DFT results

BCo$_3$Ti [Pm$\bar{3}$m] / HSE06 / lowest q = 0 optical phonon frequency ν$_{opt}$ (minus sign if imaginary) 156.4 1/cm